Computed values

According to r2SCAN+rVV10 with HSE06 band edges, a nitrogen substitutional on sulfur in Ba3 S7 Sb2 [C2/c, #15] (Wyckoff site 8f, x = 0.05, y = 0.25, z = 0.18, optimal growth conditions for forming this defect) has a defect formation enthalpy with the Fermi energy at midgap of 3.07 eV. According to r2SCAN with HSE06 band edges, Sn on In's site in InGa2N3 [Cmc21] (in equilibrium with the phases into which the crystal would decompose) has a defect formation enthalpy with the Fermi energy at midgap of -0.27 eV.